First-principles data

BaLaAuTe₂Se (space group Cmcm, No. 63), conduction-band electrons
functional: HSE06 + SOC
thermoelectric power (TEP) at 900 K with doping of 1e+18 per cubic centimetre: -609 μV/K
thermoelectric power (TEP) at 900 K with doping of 1e+19 per cubic centimetre: -413 μV/K
thermoelectric power (TEP) at 900 K with doping of 1e+20 per cubic centimetre: -227 μV/K
thermoelectric power (TEP) at 900 K with doping of 1e+21 per cubic centimetre: -85 μV/K

Ca2Ge7O16 (space group P-4b2), holes
functional: r2SCAN + SOC
remark: The holes are so heavy that they may hop rather than move in bands, which the calculation assumes
thermoelectric power (TEP) at 900 K with doping of 1e+18 per cubic centimetre: 859 μV/K
thermoelectric power (TEP) at 900 K with doping of 1e+19 per cubic centimetre: 661 μV/K
thermoelectric power (TEP) at 900 K with doping of 1e+20 per cubic centimetre: 462 μV/K
thermoelectric power (TEP) at 900 K with doping of 1e+21 per cubic centimetre: 265 μV/K

ZnAlSbTe (space group R3m, No. 160), conduction-band electrons
functional: r2SCAN + SOC
thermoelectric power (TEP) at 900 K with doping of 1e+18 per cubic centimetre: -623 μV/K
thermoelectric power (TEP) at 900 K with doping of 1e+19 per cubic centimetre: -434 μV/K
thermoelectric power (TEP) at 900 K with doping of 1e+20 per cubic centimetre: -281 μV/K
thermoelectric power (TEP) at 900 K with doping of 1e+21 per cubic centimetre: -147 μV/K

NaPd₃Si₂ (space group Imm2, No. 44), conduction-band electrons
functional: HSE06 + SOC
thermoelectric power (TEP) at 900 K with doping of 1e+18 per cubic centimetre: -16 μV/K
thermoelectric power (TEP) at 900 K with doping of 1e+19 per cubic centimetre: -16 μV/K
thermoelectric power (TEP) at 900 K with doping of 1e+20 per cubic centimetre: -16 μV/K
thermoelectric power (TEP) at 900 K with doping of 1e+21 per cubic centimetre: -13 μV/K

CsTa(PO₄)₂ (space group C2/m, No. 12), positive charge carriers (holes)
functional: HSE06 + SOC
remark: The holes are so heavy that they may hop rather than move in bands, which the calculation assumes
thermoelectric power (TEP) at 900 K with doping of 1e+18 per cubic centimetre: 832 μV/K
thermoelectric power (TEP) at 900 K with doping of 1e+19 per cubic centimetre: 634 μV/K
thermoelectric power (TEP) at 900 K with doping of 1e+20 per cubic centimetre: 435 μV/K
thermoelectric power (TEP) at 900 K with doping of 1e+21 per cubic centimetre: 240 μV/K

LuGaO₃ (space group P6₃cm, No. 185), conduction-band electrons
functional: HSE06 + SOC
thermoelectric power (TEP) at 900 K with doping of 1e+18 per cubic centimetre: -506 μV/K
thermoelectric power (TEP) at 900 K with doping of 1e+19 per cubic centimetre: -311 μV/K
thermoelectric power (TEP) at 900 K with doping of 1e+20 per cubic centimetre: -138 μV/K

lanthanum borate (LaBO₃) (space group Pnma, No. 62), conduction-band electrons
functional: r2SCAN + SOC
remark: The electrons are so heavy that they may hop rather than move in bands, which the calculation assumes
thermoelectric power (TEP) at 900 K with doping of 1e+18 per cubic centimetre: -908 μV/K
thermoelectric power (TEP) at 900 K with doping of 1e+19 per cubic centimetre: -709 μV/K
thermoelectric power (TEP) at 900 K with doping of 1e+20 per cubic centimetre: -511 μV/K
thermoelectric power (TEP) at 900 K with doping of 1e+21 per cubic centimetre: -313 μV/K

GeB₃ (space group Imma, No. 74), positive charge carriers (holes)
functional: r2SCAN + SOC
thermoelectric power (TEP) at 900 K with doping of 1e+18 per cubic centimetre: 785 μV/K
thermoelectric power (TEP) at 900 K with doping of 1e+19 per cubic centimetre: 586 μV/K
thermoelectric power (TEP) at 900 K with doping of 1e+20 per cubic centimetre: 389 μV/K
thermoelectric power (TEP) at 900 K with doping of 1e+21 per cubic centimetre: 195 μV/K